Calculated properties

* Al3BP3As (Pmm2): MACE-MPA-0 (machine-learned potential) Debye temperature derived from elastic moduli 473.7 K
* Pd8CuGe2 (Immm): GGA-PBEsol Debye temperature derived from elastic moduli 296.2 K
* TiPtPd2 (P4/mmm): GGA-PBEsol Debye temperature derived from elastic moduli 402.1 K
* ordered In0.2Al0.8N (I-4): GGA-PBEsol Debye temperature derived from elastic moduli 720.9 K
* sodium zinc antimonide (P63/mmc): GGA-PBEsol Debye temperature derived from elastic moduli 234.3 K
* Be2Si2P3Sb (C2), same cell size and shape as Be2Si2P3As: GGA-PBEsol Debye temperature derived from elastic moduli 549.1 K
* YCuTe2 (C2/m): GGA-PBEsol Debye temperature derived from elastic moduli 218.8 K
* PtSeTe (C2/m): r2SCAN+rVV10 Debye temperature derived from elastic moduli 209.5 K
* NbNiPt2 (Pmmn): GGA-PBEsol Debye temperature derived from elastic moduli 349.1 K
* Ba4SbBr5 (C2/m): GGA-PBEsol Debye temperature derived from elastic moduli 129.5 K
* Ti2RhAl5 (C2/m): r²SCAN Debye temperature derived from elastic moduli 504.7 K
* Zr3PdHg4 (I4/mmm): r²SCAN Debye temperature derived from elastic moduli 204.6 K
* Na2ZnGeSe4 (Pc): r²SCAN Debye temperature derived from elastic moduli 167.7 K
* MgCd3SeTe3 (P3m1): GGA-PBEsol Debye temperature derived from elastic moduli 165.0 K
* KNaIn2I2Br2 (P2/m): PET-OMAD-S (machine-learned potential) Debye temperature derived from elastic moduli 132.1 K
* AlGaN2 (P3m1), 3 + 3 superlattice: PET-MAD-S 1.6 (machine-learned potential) Debye temperature derived from elastic moduli 750.4 K
* Ti6FeCo3Zn2 (I4mm): PET-OMat-S (machine-learned potential) Debye temperature derived from elastic moduli 379.5 K
* YLiSTe (R-3m): GGA-PBEsol Debye temperature derived from elastic moduli 245.3 K
* CsCdP (P63/mmc): GAM Debye temperature derived from elastic moduli 193.3 K
* Hf2Nb2CN2 (Imm2): HSE Debye temperature derived from elastic moduli 525.3 K
* CaZn3O4 (Pm-3m): PET-OMAD-S (machine-learned potential) Debye temperature derived from elastic moduli 569.7 K
* ZrSe (P63/mmc): GGA-PBEsol Debye temperature derived from elastic moduli 409.4 K